Calculations on LuS2 in P4/nmm with DFT-PBEsol yield a unit-cell volume (Z = 2) of 108.4 Å³. With DFT-PBE, we obtain for gamma-tantalum oxynitride a unit-cell volume (24 atoms) of 329.0 Å³. Calculations on CuFeOF3 in P21 with r2SCAN+rVV10 yield a unit-cell volume of 132.0 Å³, a number of formula units Z of 2 and a volume per atom of 11.00 Å³. Calculations on orthorhombic AgPS in Pnma with DFT-r2SCAN yield a unit-cell volume of 249.6 Å³, a number of atoms in the cell of 12 and a volume per atom of 20.80 Å³. With DFT-r2SCAN, we obtain for Na3Y3Se5S in Cm a unit-cell volume of 602.5 Å³ and a number of atoms in the cell of 24. With r2SCAN+rVV10, we obtain for orthorhombic Am₃AsSe₂ in Immm a unit-cell volume (12 atoms) of 319.7 Å³. With DFT-r2SCAN, we obtain for monoclinic Pr₂(HPO₃)₃·H₂O in P2₁/c a unit-cell volume (Z = 4) of 967.2 Å³. Calculations on trigonal PdAg₈ in P3̄m1 with DFT-r2SCAN yield a unit-cell volume (Z = 1) of 153.0 Å³.